First-principles data

With r²SCAN + SOC, we obtain for ZnHfN$_{2}$ (I4$_{1}$/amd, No. 141) a valence spin splitting of 0.00 meV, a valence spin splitting coefficient α of 0.00 eV Å, a conduction spin splitting of 0.00 meV and a conduction spin splitting coefficient α of 0.00 eV Å. With DFT (r2SCAN), we obtain for the (001) facet of Be$_{2}$SnGeP$_{4}$ (I$\bar{4}$, No. 82) (remark: may be polar) a surface energy of 1.15 J/m². With HSE06 on a learned potential's paths, we obtain for Ca vacancy diffusion in Ca$_{3}$(BH$_{4}$)$_{3}$(BO$_{3}$) (Cmc2$_{1}$, No. 36) (ion charge: 2, path: the easiest) a migration barrier of 1.36 eV. Calculations on the F$_{O}$ defect in beta-Sr$_{2}$SiO$_{4}$ (P2$_{1}$/c, No. 14) (4e (0.29, 0.0, 0.57)) with r²SCAN with HSE06 band edges yield a unpaired electrons (charge +1) of 0.00, a unpaired electrons (charge 0) of 1 and a unpaired electrons (charge -1) of 0.00.